compound, symmetry, theory, result
intermetallic MgFe2Pd9, I4/mmm, PET-OMat-S (machine-learned potential), unit cell volume (Z = 4) 717.4 Å³; volume per atom 14.95 Å³
O56 Os1 S7 Te16, Pm, r2SCAN+rVV10, unit cell volume 1148 Å³; number of formula units Z 1; volume per atom 14.35 Å³